Q: What does r2SCAN+rVV10 give for Cs<sub>2</sub>KNpCl<sub>6</sub> (No. 166)?
A: The nearest neighbours (Np–Cl) is 2.71 Å, the nearest neighbours (K–Cl) is 2.93 Å and the nearest neighbours (Cs–Cl) is 3.83 Å.

Task: estimate the r2SCAN+rVV10 result for C<sub>7</sub>H<sub>10</sub>AgClN<sub>2</sub>O<sub>4</sub> (No. 2).
Answer: nearest neighbours (N–H) 1.02 Å, nearest neighbours (C–H) 1.08 Å, nearest neighbours (C–N) 1.34 Å, nearest neighbours (O–Cl) 1.44 Å and nearest neighbours (Ag–N) 2.14 Å

Q: What does r²SCAN give for Ac<sub>2</sub>AgAu<sub>3</sub> (No. 25)?
A: The nearest neighbours (Ag–Au) is 2.74 Å, the nearest neighbours (Au–Au) is 2.79 Å and the nearest neighbours (Ac–Au) is 3.38 Å.

Q: What does r2SCAN+rVV10 give for Cs2Y2UTe6 (C2/m, monoclinic)?
A: The nearest neighbours (U–Te) is 3.07 Å, the nearest neighbours (Y–Te) is 3.09 Å and the nearest neighbours (Cs–Te) is 3.79 Å.

Task: estimate the r²SCAN result for CaBiIrO<sub>6</sub> (No. 163).
Answer: nearest neighbours (Ir–O) 1.92 Å, nearest neighbours (Ca–O) 2.28 Å and nearest neighbours (Bi–O) 2.30 Å

Q: What does r²SCAN give for Ta3RhIr2 (P4/mmm)?
A: The nearest neighbours (Ta–Ir) is 2.78 Å and the nearest neighbours (Ta–Rh) is 2.79 Å.

Q: What does r²SCAN give for YPd<sub>2</sub>Ga (No. 166)?
A: The nearest neighbours (Pd–Ga) is 2.62 Å and the nearest neighbours (Y–Pd) is 2.89 Å.

Task: estimate the r²SCAN result for alpha-Zn3(PO4)2 (C2/c).
Answer: nearest neighbours (P–O) 1.52 Å and nearest neighbours (Zn–O) 1.89 Å

Q: What does r2SCAN+rVV10 give for C<sub>17</sub>H<sub>15</sub>BrF<sub>3</sub>NO<sub>3</sub> (No. 4)?
A: The nearest neighbours (H–O) is 0.97 Å, the nearest neighbours (C–H) is 1.08 Å, the nearest neighbours (O–N) is 1.22 Å, the nearest neighbours (C–F) is 1.34 Å, the nearest neighbours (C–C) is 1.39 Å and the nearest neighbours (C–Br) is 1.90 Å.

Q: What does r²SCAN give for Sc4Mg5Co2 (P2/m)?
A: The nearest neighbours (Sc–Co) is 2.52 Å, the nearest neighbours (Mg–Co) is 2.88 Å and the nearest neighbours (Mg–Mg) is 2.97 Å.

Task: estimate the r²SCAN result for KNaLaTaO<sub>5</sub> (No. 129).
Answer: nearest neighbours (Ta–O) 1.84 Å, nearest neighbours (Na–O) 2.25 Å, nearest neighbours (La–O) 2.52 Å and nearest neighbours (K–O) 2.91 Å

Task: estimate the r²SCAN result for Sc<sub>3</sub>Rh<sub>2</sub>In<sub>4</sub> (No. 174).
Answer: nearest neighbours (Rh–In) 2.71 Å, nearest neighbours (Sc–Rh) 2.75 Å and nearest neighbours (In–In) 2.86 Å

Q: What does r²SCAN give for Tl<sub>2</sub>Al<sub>2</sub>Sb<sub>2</sub>O<sub>7</sub> (No. 164)?
A: The nearest neighbours (Al–O) is 1.71 Å, the nearest neighbours (Sb–O) is 1.95 Å and the nearest neighbours (Tl–O) is 3.04 Å.

Q: What does r²SCAN give for Sc<sub>3</sub>In<sub>3</sub>TiS<sub>8</sub> (No. 166)?
A: The nearest neighbours (Ti–S) is 2.47 Å, the nearest neighbours (Sc–S) is 2.56 Å and the nearest neighbours (In–S) is 3.08 Å.

Task: estimate the r2SCAN+rVV10 result for C<sub>6</sub>H<sub>8</sub>N<sub>4</sub>O<sub>4</sub> (No. 9).
Answer: nearest neighbours (H–N) 1.02 Å, nearest neighbours (C–H) 1.08 Å, nearest neighbours (C–O) 1.23 Å, nearest neighbours (O–N) 1.25 Å and nearest neighbours (C–C) 1.38 Å

Task: estimate the r²SCAN result for Hf<sub>6</sub>Cr<sub>5</sub>Si<sub>7</sub> (No. 62).
Answer: nearest neighbours (Cr–Si) 2.38 Å and nearest neighbours (Hf–Si) 2.64 Å